{"compound": "Mn8Ga", "space_group": "I4/mmm", "method": "PBEsol+DMFT", "γ [mJ/(mol K²)]": 47.628}
{"compound": "2H-niobium(IV) sulfide (NbS2)", "method": "PBEsol+DMFT", "γ [mJ/(mol K²)]": 7.791, "experiment": "Sommerfeld coefficient 18 mJ/(mol K²) (2H, approximate value)"}
{"compound": "Mg6FeCoC8", "space_group": "P-1", "method": "PBEsol+DMFT", "γ [mJ/(mol K²)]": 33.74}
{"compound": "CoRhNi10", "space_group": "I4/mmm", "system": "+2.25% shear strain between [001] and [110]", "method": "PBEsol+DMFT", "γ [mJ/(mol K²)]": 205.0}